Calculated properties

TlCu4S3 (P4/mmm, #123) was studied in PET-OMat-S (machine-learned potential), where its unit cell volume (Z = 1) equals 141.9 Å³ and its volume per atom equals 17.74 Å³.